Computed values

According to LDA, HfMoCP (P3m1, No. 156) has a cell volume V (Z = 1) of 52.88 Å³. According to r²SCAN, Mg2Zn3S4Se (R3m, No. 160) has a cell volume V (hexagonal axes, 30 atoms) of 643.0 Å³ and a volume per atom of 21.43 Å³. At the PBEsol level, Au3Zn (Cmmm, No. 65) shows a cell volume V of 131.0 Å³, a number of atoms in the cell of 8 and a volume per atom of 16.38 Å³. At the r²SCAN level, Be3P2 (I41/amd, No. 141) shows a cell volume V of 1057 Å³ and a number of formula units Z of 16. According to PBEsol, AgInSe2 (P4/nmm) has a cell volume V of 174.9 Å³, a number of formula units Z of 2 and a volume per atom of 21.86 Å³. According to MACE-MPA-0+D3(BJ) (machine-learned potential), SnSSe (Pmn21, No. 31) has a cell volume V (12 atoms) of 285.6 Å³. According to PET-OMAD-S (machine-learned potential), Ni2RuGa3 (P-3m1, No. 164) has a cell volume V of 74.65 Å³ and a number of formula units Z of 1. At the r²SCAN level, HfPd3Zn2 (P4/mmm, No. 123) shows a cell volume V (6 atoms) of 93.10 Å³ and a volume per atom of 15.52 Å³. According to r²SCAN, Sn3Ge3As8 (R3) has a cell volume V (hexagonal axes) of 1067 Å³ and a number of formula units Z of 3. According to LDA, MgZnO2 (P-4m2, No. 115) has a cell volume V of 46.51 Å³ and a number of atoms in the cell of 4. According to PBE, LiZn3 (P63/mmc, No. 194) has a cell volume V of 115.8 Å³, a number of formula units Z of 2 and a volume per atom of 14.47 Å³. At the MACE-MPA-0 (machine-learned potential) level, HfFeIrIn (F-43m, No. 216) shows a cell volume V (Z = 4) of 264.0 Å³.